Simulation summary

DFT (r2SCAN) predicts that Rh$_{3}$IrIn$_{4}$ intermetallic (space group P4/mmm, tetragonal) has an ε′(633 nm) of 0.43 and an imaginary part of the dielectric constant at a wavelength of 633 nm of 15.
DFT (r2SCAN) gives Tb$_{4}$ZrAl$_{15}$ intermetallic (space group R$\bar{3}$m, rhombohedral) an ε′(633 nm) of 2.4 and an imaginary part of the dielectric constant at a wavelength of 633 nm of 26.
DFT (r2SCAN) predicts that Ta$_{6}$NbRh intermetallic (space group Amm2, orthorhombic) has an ε′(633 nm) of -7.0 and an imaginary part of the dielectric constant at a wavelength of 633 nm of 25.
DFT (r2SCAN) predicts that scandium zirconium sulfide (ScZrS$_{3}$) (space group P2$_{1}$/m, monoclinic) has an ε′(633 nm) of 4.8 and an imaginary part of the dielectric constant at a wavelength of 633 nm of 1.5.
r2SCAN+rVV10 predicts that SrScSb (space group P4/nmm) has an ε′(633 nm) of 5.4 and an imaginary part of the dielectric constant at a wavelength of 633 nm of 5.6.
DFT (r2SCAN) gives La3IrSn3Ge2 (space group P-62m) an ε′(633 nm) of 6.5 and an imaginary part of the dielectric constant at a wavelength of 633 nm of 17.
DFT (r2SCAN) predicts that Hf$_{2}$PdAl$_{2}$ intermetallic (space group P4/mbm, tetragonal) has an ε′(633 nm) of 5.1 and an imaginary part of the dielectric constant at a wavelength of 633 nm of 24.
r2SCAN+rVV10 gives tin sulfide (Sn$_{3}$S) (space group Pmm2, orthorhombic) an ε′(633 nm) of -5.6 and an imaginary part of the dielectric constant at a wavelength of 633 nm of 20.
DFT (r2SCAN) predicts that Ca2CuAu4Al3 (space group P-4m2) has an ε′(633 nm) of -15 and an imaginary part of the dielectric constant at a wavelength of 633 nm of 13.
DFT (r2SCAN) predicts that Hf$_{2}$VMn$_{3}$ intermetallic (space group R$\bar{3}$m, rhombohedral) has an ε′(633 nm) of 6.0 and an imaginary part of the dielectric constant at a wavelength of 633 nm of 23.
DFT (r2SCAN) gives lanthanum gold germanide (LaAu$_{4}$Ge$_{2}$) (space group Cmmm, orthorhombic) an ε′(633 nm) of -2.9 and an imaginary part of the dielectric constant at a wavelength of 633 nm of 16.
r2SCAN+rVV10 predicts that scandium tin telluride (ScSnTe$_{3}$) (space group P2$_{1}$/m, monoclinic) has an ε′(633 nm) of 13 and an imaginary part of the dielectric constant at a wavelength of 633 nm of 9.5.
DFT (r2SCAN) gives Sc6Ru5Sb (space group Immm) an ε′(633 nm) of 1.3 and an imaginary part of the dielectric constant at a wavelength of 633 nm of 15.
r2SCAN+rVV10 gives niobium nickel selenide (Nb$_{2}$NiSe$_{6}$) (space group C2/m, monoclinic) an ε′(633 nm) of 10 and an imaginary part of the dielectric constant at a wavelength of 633 nm of 11.
DFT (r2SCAN) gives Sc$_{4}$SiTe$_{3}$ (space group I4/mmm, tetragonal) an ε′(633 nm) of 6.4 and an imaginary part of the dielectric constant at a wavelength of 633 nm of 9.7.
DFT (r2SCAN) gives Mg$_{2}$Pt$_{3}$Al$_{5}$ intermetallic (space group Cmc2$_{1}$, orthorhombic) an ε′(633 nm) of -9.6 and an imaginary part of the dielectric constant at a wavelength of 633 nm of 18.